r²SCAN+rVV10 predicts that Cu1 Ge1 La3 Se7 (P63) has a theoretical energy gap of 1.5 eV. Experimentally, it has a band gap of 2.0 eV (hexagonal, approximate value).
vdW-DF-cx predicts that B2 O10 Pb4 S1 (P21/c) has a theoretical energy gap of 3.0 eV. When it is measured, the band gap is 4.03 eV (monoclinic).
CAM-B3LYP gives As1 K3 Se11 Ta2 (Cc) (geometry: r2SCAN-rVV10) a theoretical energy gap of 4.6 eV.
DFT-HSE06 gives Ba3 Bi4 Mg2 (C2/m) a theoretical energy gap of 0.0 eV.
DFT-r2SCAN gives Au1 Ba3 Pd3 (C2/m) a theoretical energy gap of 0.0 eV.
DFT-r2SCAN predicts that Ag3 O4 Pd1 Y1 (C2/m) has a theoretical energy gap of 1.4 eV.
PBEsol+DMFT predicts that Cu2 F8 Ti1 (P-3m1) has a theoretical energy gap of 3.1 eV.
DFT-HSE06 gives CsFeI4 (P21/c) a theoretical energy gap of 2.2 eV.
rev-vdW-DF2 gives Ge1 Hf2 Si1 Ti1 (Cm) a theoretical energy gap of 0.0 eV.
DFT-HSE06 gives the (11-20) face of Ca1 O6 Sn1 Te1 (P312) (10.6 Å thick film) a theoretical energy gap of 3.3 eV.
DFT-HSE06 gives the (11-20) face of In1 O1 Sc1 (R-3m) (10.3 Å thick film) a theoretical energy gap of 0.0 eV.
DFT-HSE06 gives TlFePaO5 (P-1) a theoretical energy gap of 1.1 eV.
DFT-r2SCAN predicts that O4 Zn2 Zr1 (P4322) has a theoretical energy gap of 3.5 eV.
HSE12s predicts that Zr2Co2Al (Immm) has a theoretical energy gap of 0.0 eV.
HISS gives Be4SO3 (Amm2) (+2% biaxial strain in the (001) plane) a theoretical energy gap of 5.1 eV.
DFT-HSE06 gives C6 Ge2 Si3 Sn1 (P1) a theoretical energy gap of 0.9 eV.
DD-RSH-CAM predicts that La2 O6 Pb1 Sn1 (R3) has a theoretical energy gap of 4.4 eV.
DFT-r2SCAN gives Ba1 Ga1 In3 Mg1 (P3m1) a theoretical energy gap of 0.0 eV.
HISS predicts that a (100) film of MgBiS2Br (about 13 Å thick (on the ordered crystal's own axes), with La for the outermost Bi) has a theoretical energy gap of 2.3 eV.
r²SCAN+rVV10 predicts that Pd2 Po1 Sb1 (P-6m2) has a theoretical energy gap of 0.0 eV.
HSE12 predicts that Ca3 N2 (P63/mmc) has a theoretical energy gap of 1.9 eV. As measured, Ca3 N2 (α, anti-bixbyite, Ia-3) has a band gap of 1.55 eV.
DFT-HSE06 gives Rb2GeBr6 (Fm-3m) a theoretical energy gap of 1.6 eV.
DFT-HSE06 gives SrLuCuSe2S (Cmc21) a theoretical energy gap of 2.1 eV.
DFT-HSE06 gives Cu3 Ni1 Ti2 (Cmmm) (at the lattice parameters of Ti2Cu3Al) a theoretical energy gap of 0.0 eV.